According to r2SCAN, orthorhombic Sc₅In (Cmmm) has a total magnetic moment of 0.00 μB/formula unit.

According to r2SCAN+D4, monoclinic B₂SeS (C2/m) has a total magnetic moment of 0.00 μB/formula unit.

At the HSE06 level, cubic beryllium tungstate (F-43m) shows a total magnetic moment of 0.00 μB/formula unit.

According to r2SCAN+U, rhombohedral FeTiSn(PO₄)₃ (R3c) has a total magnetic moment of 0.00 μB/formula unit.

At the r2SCAN level, trigonal Ba₃SrPt₂O₉ (P-3m1) shows a total magnetic moment of 2.00 μB/formula unit.

At the r2SCAN+rVV10 level, monoclinic vanadium dioxyfluoride (C2) shows a total magnetic moment of 0.00 μB/formula unit.

According to optB88-vdW+U+SOC, tetragonal NdPt₂SiGe (I4mm) (remark: another spin order may be lower) has a total magnetic moment of 3.05 μB/formula unit.

At the r2SCAN+U level, orthorhombic cobalt carbonate (Cmcm) shows a total magnetic moment of 0.00 μB/formula unit.